Calculated properties

With r²SCAN, we obtain for trechmannite AgAsS₂ a dE_g/dT at 300 K of -0.61 meV/K, a ΔEg(ZPR) of -148 meV, an Eg(300 K) − Eg(static lattice) of -272 meV, a temperature-induced bandgap shift from 0 K to 300 K of -124 meV and an isotropic average of the electronic dielectric tensor of 7.70.